DFT results

Compound; Space group; Method; Result
BaMg2Sb4Sr3; Cm, No. 8; GGA-PBEsol; "cell volume 685.9 Å³; number of formula units Z 2"
Mo2SeTe3; P3m1; rev-vdW-DF2; "conventional cell volume 144.3 Å³; number of formula units Z 1"
chalcopyrite silver indium telluride; -; GGA-PBEsol; "volume of the conventional unit cell 527.8 Å³; number of formula units Z 4"
Al2CaO6Si; P-1, No. 2; r2SCAN meta-GGA; "volume of the conventional unit cell (20 atoms) 211.0 Å³; volume per atom 10.55 Å³"
C3GeSi4; P-43m, No. 215; GGA-PBEsol; "cell volume 100.8 Å³; number of atoms in the cell 8; volume per atom 12.60 Å³"
AgCdNaO4Sn; I-4, No. 82; vdW-DF3-opt1; cell volume (Z = 2) 255.5 Å³
BaTiO3; Pm-3m; AM05; cell volume V (Z = 1) 63.33 Å³
As4Cd3Li2Si; C2, No. 5; r2SCAN meta-GGA; "unit cell volume (Z = 2) 442.0 Å³; volume per atom 22.10 Å³"
InNa5Se4; P2_1/m, No. 11; MACE-MPA-0 (machine-learned potential); "unit cell volume (20 atoms) 541.7 Å³; volume per atom 27.09 Å³"
AsS2Sc4; Cmcm, No. 63; r²SCAN+rVV10; "unit-cell volume (Z = 4) 532.6 Å³; volume per atom 19.02 Å³"
Au5Ga2PbSn; Cm, No. 8; optPBE-vdW; volume of the conventional unit cell (Z = 2) 395.5 Å³
HgPbS2; P-4m2, No. 115; r2SCAN meta-GGA; cell volume (Z = 1) 122.4 Å³
AlO6ScW; P-31c, No. 163; r2SCAN meta-GGA; unit-cell volume (Z = 2) 187.5 Å³
AlAsIn3N3; P3m1, No. 156; GGA-PBEsol; unit cell volume (Z = 2) 271.4 Å³
Ca4P2HI; R-3m; r²SCAN+SOC; "cell volume (hexagonal axes) 616.3 Å³; number of atoms in the cell 24"
CaLaPt2Zn4; Amm2, No. 38; r2SCAN meta-GGA; cell volume (Z = 2) 312.5 Å³
CrGaO6W; P4_2nm, No. 102; r²SCAN+U; "conventional cell volume 186.8 Å³; number of formula units Z 2"
CuO4Tc; I-4, No. 82; r2SCAN meta-GGA; "unit-cell volume 239.6 Å³; number of formula units Z 2"
potassium sodium niobate; Pm, No. 6; GGA-PBEsol; "volume of the unit cell 126.0 Å³; number of atoms in the cell 10"
AgCdNaS2; P3m1, No. 156; WC; cell volume (Z = 1) 106.3 Å³
KNaS2; P6_3/mmc, No. 194; r²SCAN+rVV10; "cell volume V 208.8 Å³; number of atoms in the cell 8"
MgFe4Rh5; P4/mmm; MACE-MPA-0 (machine-learned potential); "volume of the unit cell 140.4 Å³; number of formula units Z 1; volume per atom 14.04 Å³"
MoN2Ti3; Imm2, No. 44; PET-OMat-S (machine-learned potential); "unit cell volume (12 atoms) 150.1 Å³; volume per atom 12.51 Å³"
CN3Ta3V; P3m1, No. 156; vdW-DF2; "unit cell volume (Z = 1) 89.74 Å³; volume per atom 11.22 Å³"